Calculated properties

Sn3SiGe4 (Cm, no. 8) was studied in GFN1-xTB (tight binding), where its cell volume V equals 429.7 Å³, its number of atoms in the cell equals 16 and its volume per atom equals 26.86 Å³.

Within PET-OMAD-S (machine-learned potential), AlGaRu2 (Fm-3m, no. 225) is found to have a cell volume V of 211.9 Å³ and a number of atoms in the cell of 16.

Within DFT (r2SCAN), Y7B3 (Cmcm, no. 63) is found to have a conventional cell volume of 954.4 Å³ and a number of atoms in the cell of 40.

MoPt2-type Pt2W was studied in DFT (r2SCAN), where its cell volume V (Z = 2) equals 90.99 Å³.